Q: What does MACE-MPA-0 (machine-learned potential) give for the tungsten molybdenum nitride WMoN₂ [C2/m]?
A: The cell volume V is 238.5 Å³, the number of atoms in the cell is 24 and the volume per atom is 9.937 Å³.

Q: What does PBEsol give for intermetallic Co₂Pd₂Mn [R3m]?
A: The cell volume V (hexagonal axes, 15 atoms) is 192.2 Å³.

Task: estimate the r²SCAN result for Na₂SiH₆ [P3̄m1].
Answer: cell volume V 84.60 Å³ and number of formula units Z 1

Q: What does r2SCAN+rVV10 give for the calcium indium antimonide CaIn₂Sb₂ [R3̄m]?
A: The cell volume V (hexagonal axes, 15 atoms) is 476.2 Å³.

Q: What does r²SCAN give for RbBa3SrFe4TaO13 [P63mc]?
A: The cell volume V (46 atoms) is 700.1 Å³.

Q: What does MACE-MPA-0 (machine-learned potential) give for Mg₂Ge₂As₃P [C2]?
A: The cell volume V is 395.1 Å³ and the number of atoms in the cell is 16.

Q: What does r2SCAN+rVV10 give for Tl₅SrTiVS₈ [P2₁]?
A: The cell volume V is 856.3 Å³, the number of atoms in the cell is 32 and the volume per atom is 26.76 Å³.

Task: estimate the rVV10 result for 1T-tin diselenide [P3̄m1].
Answer: cell volume V (Z = 1) 80.98 Å³

Task: estimate the PET-MAD-S 1.6+D3(BJ) (machine-learned potential) result for the cesium rubidium lead chloride Cs₃Rb₅Pb₂Cl₁₂ [R32].
Answer: cell volume V (hexagonal axes) 2290 Å³ and number of atoms in the cell 66

Q: What does r2SCAN+D3(BJ) give for BiSbTe₃ [C2/m]?
A: The cell volume V (20 atoms) is 678.0 Å³.

Task: estimate the r²SCAN result for LSO [P2₁/c].
Answer: cell volume V (Z = 4) 388.5 Å³

Task: estimate the MS-B86bl result for HfB [Cmcm].
Answer: cell volume V 102.8 Å³, number of atoms in the cell 8 and volume per atom 12.85 Å³

Q: What does r2SCAN+rVV10 give for ScGaN2 [C2/m]?
A: The cell volume V is 166.3 Å³ and the number of atoms in the cell is 16.

Task: estimate the PBEsol result for KMgTeI [P3m1].
Answer: cell volume V (Z = 1) 149.6 Å³ and volume per atom 37.39 Å³

Q: What does MACE-MPA-0 (machine-learned potential) give for CsCaBr3 [P63/mmc]?
A: The cell volume V (Z = 2) is 399.7 Å³.

Task: estimate the PBEsol result for intermetallic Fe₇Co₂Al₃ [Immm].
Answer: cell volume V (24 atoms) 270.4 Å³